Computed values

crystal  space group  theory  unit-cell volume (20 atoms) [Å³]
Hf3TiGa2Si4  Cm  r2SCAN  325.9